formula	symmetry	case	theory	result
ScHf2Ni3	No. 123	-	DFT-r2SCAN	principal component of the electric field gradient at the scandium site -1.61 ×10²¹ V/m²; Sc quadrupolar asymmetry parameter η_Q 0.00; magnitude of the Sc quadrupole coupling constant 8.55 MHz; maximum scandium nuclear quadrupole resonance (NQR) frequency 1.83 MHz; principal component of the electric field gradient at the hafnium site 4.72 ×10²¹ V/m²; Hf quadrupolar asymmetry parameter η_Q 0.00
Sr4Zn3F14	P-62m	Cl substituting for F (site 4 of 4), 1 in 28	r²SCAN+rVV10	calculated maximum bandgap in the neighbourhood of the Fermi energy 5.494 eV; calculated energy separation between the highest filled and lowest empty states 5.494 eV